First-principles data

r²SCAN+rVV10 shifted to the HSE06 gap predicts that monoclinic Tl2LaAcS4 (space group P2/m) has a refractive index at long wavelengths of 2.50, an electronic permittivity of 6.23, a refractive index at 589 nm of 2.67, a birefringence at long wavelengths of 0.006, a birefringence at 589 nm of 0.006 and a Abbe number of 12.
r²SCAN+U shifted to the HSE06 gap predicts that triclinic CsZnVP6O18 (space group P1) has a refractive index at long wavelengths of 1.56, an electronic permittivity of 2.42, a refractive index at 589 nm of 1.57, a birefringence at long wavelengths of 0.032, a birefringence at 589 nm of 0.035 and a Abbe number of 66.
r²SCAN+U+rVV10 shifted to the HSE06 gap gives monoclinic RbAgMnCl6 (space group C2) a refractive index at long wavelengths of 1.96, an electronic permittivity of 3.85, a refractive index at 589 nm of 1.91, a birefringence at long wavelengths of 0.509, a birefringence at 589 nm of 0.645 and an onset of direct absorption at 1 per μm of 1.68 eV.
r²SCAN+rVV10 shifted to the HSE06 gap predicts that K4OBrCl (space group Cmcm) has a refractive index at long wavelengths of 1.58, an electronic permittivity of 2.51, a refractive index at 589 nm of 1.63, a birefringence at long wavelengths of 0.019, a birefringence at 589 nm of 0.009 and an onset of direct absorption at 1 per μm of 2.72 eV.
r²SCAN shifted to the HSE06 gap predicts that rhombohedral Li4CePu3S8 (space group R-3m) has a refractive index at long wavelengths of 2.35, an electronic permittivity of 5.51, a refractive index at 589 nm of 2.54, a birefringence at long wavelengths of 0.275, a birefringence at 589 nm of 0.443 and an onset of direct absorption at 1 per μm of 2.32 eV.
r²SCAN+U+rVV10 shifted to the HSE06 gap gives orthorhombic Cs2CrCl4 (cesium tetrachlorochromate(II)) (space group Cmce) a refractive index at long wavelengths of 1.74, an electronic permittivity of 3.03, a refractive index at 589 nm of 1.81, a birefringence at long wavelengths of 0.089, a birefringence at 589 nm of 0.159 and a Abbe number of 10.
r²SCAN+rVV10 shifted to the HSE06 gap predicts that FrAuBr2Cl (space group I4/mmm) has a refractive index at long wavelengths of 3.18, an electronic permittivity of 10.1, a birefringence at long wavelengths of 1.645, a birefringence at 589 nm of 0.789, an onset of direct absorption at 1 per μm of 0.88 eV and a calculated onset above band gap of 0.03 eV.
r²SCAN shifted to the HSE06 gap + spin-orbit coupling predicts that Ca2SeAt2 (space group R-3m) has a refractive index at long wavelengths of 2.21, an electronic permittivity of 4.90, a refractive index at 589 nm of 2.35, a birefringence at long wavelengths of 0.005, a birefringence at 589 nm of 0.007 and an onset of direct absorption at 1 per μm of 3.04 eV.
r²SCAN shifted to the HSE06 gap gives Na3AsO3S (space group R3c) a refractive index at long wavelengths of 1.73, an electronic permittivity of 2.99, a refractive index at 589 nm of 1.76, a birefringence at long wavelengths of 0.112, a birefringence at 589 nm of 0.127 and a Abbe number of 33.
r²SCAN shifted to the HSE06 gap predicts that orthorhombic CsUNpO6 (space group Imma) has a refractive index at long wavelengths of 1.98, an electronic permittivity of 3.94, a refractive index at 589 nm of 2.05, a birefringence at long wavelengths of 0.049, a birefringence at 589 nm of 0.057 and a Abbe number of 19.
r²SCAN+U shifted to the HSE06 gap gives monoclinic NiSn3(PO4)4 (space group Pm) a refractive index at long wavelengths of 1.81, an electronic permittivity of 3.29, a refractive index at 589 nm of 1.87, a birefringence at long wavelengths of 0.016, a birefringence at 589 nm of 0.035 and an onset of direct absorption at 1 per μm of 2.85 eV.
r²SCAN shifted to the HSE06 gap gives tetragonal BaPr2CuO5 (space group P4/mbm) a refractive index at long wavelengths of 2.09, an electronic permittivity of 4.37, a refractive index at 589 nm of 2.15, a birefringence at long wavelengths of 0.015, a birefringence at 589 nm of 0.028 and a Abbe number of 27.